europium tin arsenide Eu5Sn2As6 (space group No. 55) / r2SCAN+rVV10 / resistivity–mean free path product along the worst axis 228 ×10⁻¹⁶ Ω m² / current spin polarization -29 %
Li2CaMg4Al2N6 (space group P-1), (101) surface / r2SCAN / surface energy per unit area 1.45 J/m²
P6/mmm SrAg5(0001) grown on P-4m2 InGaP2(100) [zincblende (110)] / r2SCAN+rVV10 / shortest nearest-neighbour distance across the interface 2.65 Å / interface dipole Δ -0.90 eV
ZrRh2Cu (space group P4/mmm) / r2SCAN / average energy of a set of vacancies 2.03 eV
gadolinium rhenium silicide GdRe4Si2 (space group No. 58) / r2SCAN / calculated band gap with SOC 0.00 eV
P63/mmc Zr2N2S(0001)/Pnma MoO3(100) interface / r2SCAN+rVV10 with HSE06 band edges / valence band discontinuity ΔEv (positive if higher in Zr2N2S) 2.80 eV / conduction band discontinuity ΔEc (positive if higher in Zr2N2S) 1.03 eV
rubidium chromium sulfide Rb3CrS4 (space group No. 217), on the lattice of Rb3CrSe4 / r2SCAN / electronic DOS in a window of about ±0.2 eV centered on the Fermi energy 0.568 states/eV per atom / DOS spin polarization near EF 100 % / maximum site-projected spin moment 1.189 Bohr magnetons
Be4CoAl (space group F-43m) / PBEsol / volume 8.7 Å3/atom
Rb5IO6 (space group No. 12) / r2SCAN shifted to the HSE06 gap / index of refraction along a at a wavelength of 589 nm 1.71 / nb(589 nm) 1.72 / refractive index at 589 nm normal to the ab plane 1.73
LiBC (space group No. 194) / r2SCAN / K/G 1.13 / longitudinal sound velocity 12.6 km s⁻¹ / sound velocity vT (shear mode) 8.03 km s⁻¹ / mean acoustic wave velocity 8.83 km s⁻¹ / Debye temperature (ΘD) 1337 K / theoretical minimum κL 4.1 W/(m K)
potassium palladium hydride K2PdH4 (space group No. 139), positive charge carriers (holes) / HSE06+SOC (remark: The holes are so heavy that they may hop rather than move in bands, which the calculation assumes) / thermoelectric power at 900 K and a carrier density of 1e+18 cm⁻³ 849 μV/K / thermoelectric power at 900 K and a carrier density of 1e+19 cm⁻³ 651 μV/K / thermoelectric power at 900 K and a carrier density of 1e+20 cm⁻³ 452 μV/K / thermoelectric power at 900 K and a carrier density of 1e+21 cm⁻³ 252 μV/K
Ba-Sr-Ca compound Ba2Sr3Ca4 (space group No. 12) / r2SCAN / volume 52.2 Å3/atom
Fm-3m LaS(100) grown on P42/mbc SeO2(100) / r2SCAN+rVV10 (remark: this method failed a lab check: work of separation) / separation work 1.98 J/m²
Rb2Tl2Cl5 (space group Ima2) / r2SCAN+rVV10 / DOS at EF with SOC 0.11 per eV per atom
V2Ca3O3S4 (space group No. 173), at 600 K / r2SCAN / cubic force at classical thermal amplitudes (% of harmonic) 25 / percentage contribution of four-phonon processes to the scattering of heat-carrying phonons 15 / off-diagonal contribution to lattice thermal conductivity in percent 49
titanium niobium aluminum nitride TiNbAlN (space group No. 187) / MS-B86bl / volume 13.7 Å3/atom